DFT results

[r2SCAN meta-GGA] IrSbSe (P21/c): mean distance from the Se site to its 4 nearest neighbours = 2.584 Å